{"compound": "Ba1 F6 Mn1 Sn1", "space_group": "#143", "method": "HSE06", "theoretical Eg^dir [eV]": 5.34, "theoretical Eg^SOC [eV]": 5.31}
{"compound": "Am1 Fr2 O3", "space_group": "#36", "method": "HSE06", "theoretical Eg^dir [eV]": 2.05}